Formula & Space group & Method & Result \\
\hline
trigonal MoWTe₂Se₂ & No. 156 & r2SCAN+rVV10 shifted to the HSE06 gap & n_⊥c (λ = 589 nm) 4.89; real part of the refractive index for E ∥ c at 589 nm 3.77 \\
tetragonal Fe₂Ba₂O₅ & No. 123 & r2SCAN+U shifted to the HSE06 gap & n_⊥c (λ = 589 nm) 2.30; real part of the refractive index for E ∥ c at 589 nm 2.16 \\
tetragonal Na₂Fr₃F₅ & No. 139 & r2SCAN shifted to the HSE06 gap+SOC & n_⊥c (λ = 589 nm) 1.55; real part of the refractive index for E ∥ c at 589 nm 1.56 \\
monoclinic VSnNaO₅ & No. 15 & r2SCAN shifted to the HSE06 gap & RI at 589 nm (vibration direction 13° from a) 1.94; RI at 589 nm (37° from the c axis) 1.98; index of refraction for b-polarized light (589 nm) 2.02 \\
monoclinic C₂H₁₀MgN₈O₄ & No. 14 & r2SCAN+rVV10 shifted to the HSE06 gap & RI at 589 nm (17° from the c axis) 1.47; RI at 589 nm (vibration direction 23° from a) 1.71; index of refraction for b-polarized light (589 nm) 1.74 \\
PbCeF6 & P2/c & r2SCAN shifted to the HSE06 gap & RI at 589 nm (15° from the c axis) 1.82; index of refraction for b-polarized light (589 nm) 1.85; RI at 589 nm (vibration direction 16° from a) 1.91 \\
trigonal ThGaLiCl₆ & No. 163 & r2SCAN+rVV10 shifted to the HSE06 gap & n_⊥c (λ = 589 nm) 1.87; real part of the refractive index for E ∥ c at 589 nm 1.86 \\
orthorhombic W₂Y₂O₉ & No. 60 & r2SCAN shifted to the HSE06 gap & a-axis refractive index at 589 nm 2.21; index of refraction for b-polarized light (589 nm) 2.19; real part of the refractive index for E ∥ c at 589 nm 2.12 \\
orthorhombic HfK₂Se₃ & No. 63 & r2SCAN+rVV10 shifted to the HSE06 gap & a-axis refractive index at 589 nm 2.25; index of refraction for b-polarized light (589 nm) 2.29; real part of the refractive index for E ∥ c at 589 nm 2.79 \\
trigonal PtPdTeO₆ & No. 163 & r2SCAN shifted to the HSE06 gap & n_⊥c (λ = 589 nm) 2.73; real part of the refractive index for E ∥ c at 589 nm 2.64 \\
KNa2BaFeTi3Si4O18 & P1 & r2SCAN+U shifted to the HSE06 gap & index of refraction for b-polarized light (589 nm) 1.80; RI at 589 nm (25° from the c axis) 1.85; RI at 589 nm (vibration direction 10° from a) 1.89 \\
hexagonal Na₂O₂ & No. 189 & r2SCAN shifted to the HSE06 gap & n_⊥c (λ = 589 nm) 1.46; real part of the refractive index for E ∥ c at 589 nm 1.68 \\
trigonal YCaKCl₆ & No. 163 & r2SCAN+rVV10 shifted to the HSE06 gap & n_⊥c (λ = 589 nm) 1.66; real part of the refractive index for E ∥ c at 589 nm 1.65 \\
monoclinic Nb₂MnO₆ & No. 12 & r2SCAN+U shifted to the HSE06 gap & RI at 589 nm (3° from the c axis) 2.11; index of refraction for b-polarized light (589 nm) 2.11; refractive index at 589 nm for light polarized almost perpendicular to the bc plane 2.32 \\
monoclinic HgCu₂K₂Br₆ & No. 12 & r2SCAN+rVV10 shifted to the HSE06 gap & index of refraction for b-polarized light (589 nm) 2.38; refractive index n for 589 nm light polarised almost normal to the a–b plane 2.43; RI at 589 nm (vibration direction 5° from a) 2.56 \\
triclinic CmPSe₄ & No. 2 & r2SCAN+rVV10 shifted to the HSE06 gap & RI at 589 nm (15° from the c axis) 2.67; RI at 589 nm (vibration direction 7° from a) 2.84; principal refractive index at 589 nm (18° from b) 2.94 \\